Calculated properties

In2Mn3Cr3 [No. 38] / DFT-r2SCAN / largest atomic moment 3.98 μB / magnetisation 0.65 T / size of the spin polarisation at Fermi level 29 % / lead of parallel spins over the best other order -283 meV per magnetic atom